We ran HSE06 on lithium manganese ruthenium oxide (LiMnRuO6) (C2) and found that its calculated band gap is 1.6 eV.

When K4P2S6·4H2O (P21/c) is calculated with HSE06, the calculated band gap is 4.0 eV.